BaNbF6 (space group P-1) by r2SCAN meta-GGA => antiferromagnetic-to-paramagnetic transition temperature 0.78 K, magnetic transition temperature from mean-field theory (MFT) 1.7 K, Curie–Weiss temperature -1.5 K
Fe(OH)Cl (space group P21/c) by r²SCAN+U+rVV10 => antiferromagnetic-to-paramagnetic transition temperature 13 K, magnetic transition temperature from mean-field theory (MFT) 19 K, Curie–Weiss temperature -8.3 K, magnon bandwidth 3.6 meV, spin-wave velocity along the fastest direction 0.81 km s⁻¹, magnon velocity (minimum) 0.45 km s⁻¹
AlCrMoO6 (space group P42nm) by r²SCAN+U => antiferromagnetic-to-paramagnetic transition temperature 6.1 K, magnetic transition temperature from mean-field theory (MFT) 11 K, Curie–Weiss temperature -14 K, magnon bandwidth 2.3 meV, spin-wave velocity along the fastest direction 1.3 km s⁻¹, magnon velocity (minimum) 0.52 km s⁻¹
AgFe2F8 (space group C2/m) by r²SCAN+U => antiferromagnetic-to-paramagnetic transition temperature 173 K, magnetic transition temperature from mean-field theory (MFT) 376 K, Curie–Weiss temperature -194 K, magnon bandwidth 221 meV, spin-wave velocity along the fastest direction 11 km s⁻¹, magnon velocity (minimum) 4.0 km s⁻¹
LiFeSiO4 (space group Pc) by r²SCAN+U => antiferromagnetic-to-paramagnetic transition temperature 16 K, magnetic transition temperature from mean-field theory (MFT) 27 K, Curie–Weiss temperature -25 K, magnon bandwidth 2.8 meV, spin-wave velocity along the fastest direction 2.1 km s⁻¹, magnon velocity (minimum) 0.36 km s⁻¹
basic copper iodate (Cu(IO3)(OH)) (space group Pnma) by r²SCAN+rVV10 => antiferromagnetic-to-paramagnetic transition temperature 26 K, magnetic transition temperature from mean-field theory (MFT) 93 K, Curie–Weiss temperature -81 K, magnon bandwidth 51 meV, spin-wave velocity along the fastest direction 24 km s⁻¹, magnon velocity (minimum) 3.3 km s⁻¹